With PET-OMAD-S (machine-learned potential), we obtain for trigonal BiCdInCl6 in P312, no. 149 a cell volume (Z = 1) of 278.1 Å³.

With DFT-LDA, we obtain for orthorhombic AgIr2Y2 in Immm, no. 71 a cell volume of 196.7 Å³ and a number of atoms in the cell of 10.

With r2SCAN+D3(BJ), we obtain for trigonal SnHf4S9Se in P3m1, no. 156 a cell volume of 339.2 Å³ and a number of atoms in the cell of 15.

With DFT (r2SCAN), we obtain for trigonal MgCd2SSe2 in P-3m1, no. 164 a cell volume of 127.9 Å³ and a number of formula units Z of 1.

Calculations on triclinic Al2GaInP4 in P1, no. 1 with DFT-LDA yield a cell volume of 336.9 Å³, a number of formula units Z of 2 and a volume per atom of 21.06 Å³.

With r2SCAN+rVV10, we obtain for cubic PdBiTe in P213, no. 198 a cell volume (Z = 4) of 299.0 Å³ and a volume per atom of 24.92 Å³.

Calculations on alpha-caesium perrhenate in I41/amd, no. 141 with SevenNet-0 (machine-learned potential) yield a cell volume of 554.1 Å³ and a number of atoms in the cell of 24.

Calculations on Au5In in P-62m with DFT-LDA yield a cell volume (Z = 1) of 103.0 Å³ and a volume per atom of 17.17 Å³.

With SevenNet-0 (machine-learned potential), we obtain for trigonal SiGe in P3m1, no. 156 a cell volume of 262.5 Å³, a number of formula units Z of 6 and a volume per atom of 21.87 Å³.

Calculations on Cs2AgPS4 in P21/m with r2SCAN+rVV10 yield a cell volume (16 atoms) of 485.3 Å³.

With DFT (PBEsol), we obtain for NdNaOS in P4/nmm a cell volume of 145.5 Å³ and a number of formula units Z of 2.

Calculations on InRh2NiC in P4/mmm with vdW-DF-cx yield a cell volume of 64.68 Å³ and a number of atoms in the cell of 5.

Calculations on orthorhombic NiPtV in Imm2, no. 44 with MACE-MPA-0 (machine-learned potential) yield a cell volume of 79.26 Å³, a number of formula units Z of 2 and a volume per atom of 13.21 Å³.

Calculations on Hf2Ti2In in Immm with DFT (r2SCAN) yield a cell volume (10 atoms) of 200.8 Å³ and a volume per atom of 20.08 Å³.

Calculations on cubic SnAgSb in F-43m, no. 216 with DFT-LDA yield a cell volume of 296.7 Å³ and a number of atoms in the cell of 12.

Calculations on tetragonal Pd6CrTi in P4/mmm, no. 123 with DFT (r2SCAN) yield a cell volume (Z = 1) of 118.6 Å³.

With DFT (PBEsol), we obtain for tetragonal Ga4Rh2Mn in P4/mmm, no. 123 a cell volume (Z = 1) of 100.9 Å³.

With DFT (PBEsol), we obtain for ReNi2Si in Fm-3m a cell volume of 189.2 Å³ and a number of atoms in the cell of 16.

Calculations on HfMoO5 in Pm with PET-OMAD-S+D3(BJ) (machine-learned potential) yield a cell volume of 92.07 Å³ and a number of formula units Z of 1.

Calculations on trigonal AlScNAs in P3m1, no. 156 with DFT (r2SCAN) yield a cell volume of 72.15 Å³ and a number of atoms in the cell of 4.

With DFT (r2SCAN), we obtain for rhombohedral Ni2KS3 in R-3m, no. 166 a cell volume (hexagonal axes, 36 atoms) of 837.7 Å³.

Calculations on hexagonal SnBaNa2 in P63/mmc, no. 194 with r2SCAN+rVV10 yield a cell volume (8 atoms) of 297.7 Å³.

Calculations on NiFe2Se4 in C2/m with DFT (r2SCAN) yield a cell volume of 255.6 Å³, a number of atoms in the cell of 14 and a volume per atom of 18.26 Å³.

Calculations on orthorhombic WTlSbO6 in Ima2, no. 46 with DFT (r2SCAN) yield a cell volume of 547.9 Å³ and a number of atoms in the cell of 36.